Calculations on BiPt<sub>3</sub>O<sub>8</sub> (P6<sub>3</sub>mc) (at T = 600 K) with r²SCAN yield a median mean free path Λ of thermal energy carriers of 38 nm, a κ-weighted median phonon speed of 2.3 km s⁻¹ and a median phonon lifetime (heat-carrying modes) of 15 ps.
Calculations on PdGeF<sub>6</sub> (P-31c) (at T = 600 K) with r²SCAN yield a grain-interior phonon thermal conductivity parallel to a at 100 nm grain size of 2.2 W/(m·K), a phonon thermal conductivity in the b direction inside one 100 nm grain of 2.2 W/(m·K) and a c-axis lattice thermal conductivity of a single 100 nm grain of 2.8 W/(m·K).
With r²SCAN, we obtain for CoNi<sub>2</sub>Pt<sub>8</sub> (C2/m) a Co atomic magnetic moment μ(Co) of 2.28 Bohr magnetons and a Ni atomic magnetic moment μ(Ni) of 1.05 Bohr magnetons.
Calculations on Cs<sub>2</sub>Ag<sub>2</sub>NpSe<sub>4</sub> (C2/m) with r2SCAN+rVV10 yield an E<sub>form</sub> of -1.20 eV atom⁻¹.
With r²SCAN, we obtain for Sc<sub>4</sub>C<sub>2</sub>SbSe (P-6m2) an unscreened free-electron (Drude) plasma energy of 3.32 eV, a lowest principal unscreened plasma frequency of 0.56 eV, a first (lowest) plasmon energy of 17.44 eV, a solar absorptance of an opaque sample of 54 %, a light transmittance τ<sub>v</sub> of a 10 nm layer of 30 % and a hyperbolic spectral bandwidth Δ(ħω) of 0.11 eV.
Calculations on CaRuRhP<sub>2</sub> (I-4m2) with r²SCAN yield a calcium 3d density of states at the Fermi energy per eV per calcium atom of 0.29, a ruthenium 4d density of states at the Fermi energy per eV per ruthenium atom of 0.51, a rhodium 4d density of states at the Fermi energy per eV per rhodium atom of 0.32 and a phosphorus 3p density of states at the Fermi energy per eV per phosphorus atom of 0.21.
With r²SCAN, we obtain for Y<sub>2</sub>Rh<sub>2</sub>Sb (Immm) a real part of the dielectric constant at a wavelength of 633 nm of 8.1 and an ε<sub>2</sub> at 633 nm of 14.
With r2SCAN+rVV10, we obtain for C<sub>13</sub>H<sub>9</sub>MnNO<sub>5</sub>(110) (Imma) (top layer H (out of C<sub>2</sub>H<sub>3</sub>), then O, H, C (out of 3 C), 2 C (out of C<sub>2</sub>H<sub>3</sub>) and C, from the bulk band edges) a surface ionization potential (IP) of 4.98 eV.
Calculations on CsCuSnF<sub>6</sub> (P312) with r²SCAN yield an electron band mass of 0.71 m_e.
Calculations on PdPt<sub>2</sub>Te<sub>3</sub>Se<sub>3</sub> (R3) with r²SCAN yield a cell volume per atom of 23.1 Å3/atom.
With HSE, we obtain for Rb<sub>2</sub>PdF<sub>3</sub>Cl (Amm2) an E<sub>form</sub> of -2.12 eV atom⁻¹.
Calculations on wurtzite gallium phosphide (P6<sub>3</sub>mc) with r²SCAN yield an electron-phonon contribution to the band gap temperature coefficient at 300 K (fixed lattice) of -0.33 meV/K, a zero-point vibrational correction to the bandgap without lattice expansion of -62 meV and a vibrational correction to the static bandgap at 300 K without lattice expansion of -128 meV.
With r²SCAN, we obtain for Pb<sub>3</sub>Ga<sub>3</sub>Ge<sub>2</sub>SbO<sub>14</sub> (P321) an ordinary refractive index of 2.033 and a refractive index for light polarized along the c axis of 2.020.
Calculations on BeZnSn<sub>2</sub>As<sub>4</sub> (I-4) (at T = 600 K) with r²SCAN yield a cubic anharmonic force as a percentage of the harmonic force at classical thermal displacements of 24, a four-phonon share of heat-carrying phonon scattering in per cent of 18 and a percentage of κ<sub>lat</sub> carried by phonon coherences of 1.
Calculations on double perovskite cesium sodium yttrium chloride(111) (top layer a half layer of Na, then CsCl<sub>3</sub>, from the bulk band edges) with HSE yield a surface ionization potential (IP) of 6.88 eV.
With r2SCAN+rVV10, we obtain for cubic Au (111) on top of rhombohedral LiTaO<sub>3</sub> (11-20) a smallest cross-interface atomic separation of 2.29 Å and an interface dipole potential step ΔV of 0.471 eV.
With DFT-LDA, we obtain for the neutral indium vacancy in Sc<sub>2</sub>InAlN<sub>4</sub> (P4/mmm) (32-atom supercell) (remark: doubtful) a total spin magnetic moment of the cell of 0.301 Bohr magnetons and a largest on-site spin moment of 0.049 Bohr magnetons.
Calculations on Mg<sub>2</sub>TiTaN<sub>4</sub> (P2/m) with r²SCAN yield a reflectance trough wavelength of 750 nm and a reflectance at the dip minimum of 7 %.
Calculations on Pd<sub>8</sub>Au<sub>2</sub>Te (C2/m) with r²SCAN yield a bulk modulus B<sub>0</sub> of 165 GPa.
Calculations on the interface of Al<sub>0.8125</sub>Ga<sub>0.1875</sub>As<sub>0.75</sub>Sb<sub>0.25</sub> with Al<sub>0.6875</sub>Ga<sub>0.3125</sub>As<sub>0.625</sub>Sb<sub>0.375</sub>, (001) orientation, at the in-plane lattice constant of InP with HSE06+SOC yield an electron barrier from Al<sub>0.8125</sub>Ga<sub>0.1875</sub>As<sub>0.75</sub>Sb<sub>0.25</sub> into Al<sub>0.6875</sub>Ga<sub>0.3125</sub>As<sub>0.625</sub>Sb<sub>0.375</sub> of 0.169 eV, a hole barrier from Al<sub>0.8125</sub>Ga<sub>0.1875</sub>As<sub>0.75</sub>Sb<sub>0.25</sub> into Al<sub>0.6875</sub>Ga<sub>0.3125</sub>As<sub>0.625</sub>Sb<sub>0.375</sub> of -0.136 eV, a calculated band gap of Al<sub>0.8125</sub>Ga<sub>0.1875</sub>As<sub>0.75</sub>Sb<sub>0.25</sub> of 1.489 eV and a calculated band gap of Al<sub>0.6875</sub>Ga<sub>0.3125</sub>As<sub>0.625</sub>Sb<sub>0.375</sub> of 1.522 eV.
Calculations on FeGaSn (F-43m) with r2SCAN-L (remark: not the ground state; doubtful) yield a cell volume per atom of 17.4 Å3/atom.
With r²SCAN, we obtain for MoPd<sub>2</sub>Ir (Cmcm) a mass density of 14.12 g cm⁻³, an average nearest-neighbor distance of 2.660 Å, an a of 5.401 Å, a length of lattice vector b of 9.719 Å, a unit-cell parameter c of 4.488 Å and an average distance from Ir to its 12 nearest neighbors of 2.751 Å.
Calculations on TiPd<sub>2</sub>Au<sub>3</sub> (P2<sub>1</sub>/m) with r²SCAN yield a shortest Ti–Pd bond length of 2.72 Å, a shortest Pd–Au bond length of 2.75 Å and a shortest Au–Au bond length of 2.78 Å.
Calculations on BaPd<sub>2</sub>S<sub>3</sub> (P4<sub>1</sub>2<sub>1</sub>2) with r²SCAN yield a V<sub>zz</sub>(Ba) of -3.73 ×10²¹ V/m², an asymmetry parameter of the electric field gradient at Ba of 0.95, an unsigned quadrupole coupling constant (QCC) of Ba of 21.3 MHz and a highest nuclear quadrupole resonance frequency of barium of 12.1 MHz.